RbLiUTe₃ in Cmcm by r2SCAN+rVV10 => ΔE to next VB (same spin) 0.01 eV
BeTe(110)/Mg₂Sn(110) by r2SCAN+rVV10 with HSE06 band edges => VBO (BeTe − Mg₂Sn) -0.669 eV, CBO (BeTe − Mg₂Sn) 1.67 eV
Pt₅AgSi in P4/mmm by r2SCAN meta-GGA => electrical resistivity along the a axis at 300 K 13 μΩ·cm, electrical resistivity along the c axis at 300 K 15 μΩ·cm
CrOSe in C2/m, at 600 K by r2SCAN meta-GGA => lattice thermal conductivity along the a axis 7.3 W/(m·K), lattice thermal conductivity along the b axis 9.1 W/(m·K), c-axis phonon thermal conductivity k_ph 10 W/(m·K)
SrPdMg in P6̄m2 by vdW-DF3-opt1 (remark: doubtful: it includes the strain energy of another functional's geometry) => E_form -0.5 eV atom⁻¹
ordered K₀.₅Na₀.₅AgSe in P3̄m1 by r2SCAN+rVV10 => electron mass m* in the basal (ab) plane 0.073 m_0, electron effective mass along [001] 0.31 m_0
Nb₂WAl in P4/mmm by LDA+SOC => electronic density of states near the Fermi level (within about 0.2 eV) 0.771 states/eV per atom, Fermi velocity averaged over the Fermi surface 3.047 10⁵ m/s
Rb2Pu2ZrS6 in C2/m by r2SCAN+rVV10 => electron effective mass along the b axis 17 m_0, effective electron mass in the a direction 35 m_0